Simulation summary

[r2SCAN] HfPtAl2 (Cmcm): colour CIELAB (L*) = 79, colour CIELAB (a*) = 0.00, colour CIELAB (b*) = 2, colour CIELAB (C*) = 2
[r2SCAN] Mg6NiBi2 (P-62m): colour CIELAB (L*) = 84, colour CIELAB (a*) = 0.00, colour CIELAB (b*) = 1, colour CIELAB (C*) = 1
[r2SCAN] Ag4Ga (I4/m): colour CIELAB (L*) = 89, colour CIELAB (a*) = 3, colour CIELAB (b*) = 4, colour CIELAB (C*) = 5
[r2SCAN] Y2RuInC (P4/mmm): colour CIELAB (L*) = 77, colour CIELAB (a*) = 1, colour CIELAB (b*) = -5, colour CIELAB (C*) = 5
[r2SCAN] FeRh2Zn (P4/mmm): colour CIELAB (L*) = 83, colour CIELAB (a*) = 2, colour CIELAB (b*) = 0.00, colour CIELAB (C*) = 2
[r2SCAN] Ta2Cr3Al (R-3m): colour CIELAB (L*) = 82, colour CIELAB (a*) = -1, colour CIELAB (b*) = 2, colour CIELAB (C*) = 2
[r2SCAN] Lu7Ni2Te2 (Imm2): colour CIELAB (L*) = 71, colour CIELAB (a*) = 3, colour CIELAB (b*) = 1, colour CIELAB (C*) = 3
[r2SCAN] Co2NiAl (I-4m2): colour CIELAB (L*) = 79, colour CIELAB (a*) = -2, colour CIELAB (b*) = 0.00, colour CIELAB (C*) = 2
[r2SCAN] La3In (P6_3/mmc): colour CIELAB (L*) = 83, colour CIELAB (a*) = 0.00, colour CIELAB (b*) = 3, colour CIELAB (C*) = 3
[r2SCAN] Ca2CuAl2 (Immm): colour CIELAB (L*) = 81, colour CIELAB (a*) = 3, colour CIELAB (b*) = 2, colour CIELAB (C*) = 4
[r²SCAN+rVV10] Ag2PS5 (Cm): colour CIELAB (L*) = 52, colour CIELAB (a*) = -2, colour CIELAB (b*) = 3, colour CIELAB (C*) = 3
[r2SCAN] Sr3In4Ga2 (C2/m): colour CIELAB (L*) = 82, colour CIELAB (a*) = -1, colour CIELAB (b*) = 2, colour CIELAB (C*) = 2
[r²SCAN+rVV10] Sc4GeTe4 (C2/m): colour CIELAB (L*) = 70, colour CIELAB (a*) = 2, colour CIELAB (b*) = 2, colour CIELAB (C*) = 3
[r2SCAN] MgPt6In (P4/mmm): colour CIELAB (L*) = 85, colour CIELAB (a*) = -7, colour CIELAB (b*) = 3, colour CIELAB (C*) = 8
[r2SCAN] MnIr3 (I4/mmm): colour CIELAB (L*) = 86, colour CIELAB (a*) = 0.00, colour CIELAB (b*) = 1, colour CIELAB (C*) = 1
[r2SCAN] CaPdAl2 (Cmcm): colour CIELAB (L*) = 75, colour CIELAB (a*) = 4, colour CIELAB (b*) = 0.00, colour CIELAB (C*) = 4
[r2SCAN] HfNbSn4 (I4/mcm): colour CIELAB (L*) = 78, colour CIELAB (a*) = 1, colour CIELAB (b*) = 1, colour CIELAB (C*) = 1
[r²SCAN+rVV10] CaZn2BiSb (P3m1): colour CIELAB (L*) = 74, colour CIELAB (a*) = -1, colour CIELAB (b*) = -5, colour CIELAB (C*) = 5
[r2SCAN] Sr2Pd4InAs3 (P-4m2): colour CIELAB (L*) = 79, colour CIELAB (a*) = -6, colour CIELAB (b*) = 32, colour CIELAB (C*) = 33
[r2SCAN] Sr2AgSn (P4/mmm): colour CIELAB (L*) = 75, colour CIELAB (a*) = 2, colour CIELAB (b*) = 0.00, colour CIELAB (C*) = 2
[r2SCAN] Mg6InSn (P4/mmm): colour CIELAB (L*) = 91, colour CIELAB (a*) = 0.00, colour CIELAB (b*) = 0.00, colour CIELAB (C*) = 0.00
[r2SCAN] LaYAl2 (Fm-3m): colour CIELAB (L*) = 82, colour CIELAB (a*) = 3, colour CIELAB (b*) = -1, colour CIELAB (C*) = 3
[r2SCAN] Sr2PdAu4Sn3 (P-4m2): colour CIELAB (L*) = 80, colour CIELAB (a*) = -1, colour CIELAB (b*) = 1, colour CIELAB (C*) = 2
[r2SCAN] Sc4AlGeN2 (P-6m2): colour CIELAB (L*) = 75, colour CIELAB (a*) = 1, colour CIELAB (b*) = 0.00, colour CIELAB (C*) = 1
[r2SCAN] Sc5Mg2RhPt2 (P4/mbm): colour CIELAB (L*) = 78, colour CIELAB (a*) = 0.00, colour CIELAB (b*) = 5, colour CIELAB (C*) = 5
[r2SCAN] Ag4AuIn (C2/m): colour CIELAB (L*) = 89, colour CIELAB (a*) = 4, colour CIELAB (b*) = 6, colour CIELAB (C*) = 8
[r2SCAN] ScRu3Al2 (Cmmm): colour CIELAB (L*) = 69, colour CIELAB (a*) = 5, colour CIELAB (C*) = 5
[r2SCAN] LaAu2As2 (I4/mmm): colour CIELAB (L*) = 78, colour CIELAB (a*) = -1, colour CIELAB (b*) = 3, colour CIELAB (C*) = 3
[r2SCAN] Zr6RhIn2 (P-62m): colour CIELAB (L*) = 77, colour CIELAB (a*) = 0.00, colour CIELAB (b*) = 1, colour CIELAB (C*) = 1
[r2SCAN] Zr3Ti3CoAs2 (P-62m): colour CIELAB (L*) = 74, colour CIELAB (a*) = 5, colour CIELAB (b*) = -1, colour CIELAB (C*) = 5
[r2SCAN] Pd2AuSn2 (P-3m1): colour CIELAB (L*) = 84, colour CIELAB (a*) = -2, colour CIELAB (b*) = 1, colour CIELAB (C*) = 3
[r2SCAN] ScNi2Si2 (P4/nmm): colour CIELAB (L*) = 72, colour CIELAB (a*) = 4, colour CIELAB (b*) = -2, colour CIELAB (C*) = 4